crystal  functional  orientation-averaged linear thermal expansion coefficient αL(300 K) [ppm/K]  Grüneisen γ(300 K)  constant-pressure heat capacity (Cp) at 300 K [J/(mol K)]  entropy at 298.15 K [J/(mol K)]  experiment
rock-salt barium monoselenide (BaSe)  r²SCAN  13.63  1.435  49.80  91.16  standard entropy = 91 J/(mol K) (cubic)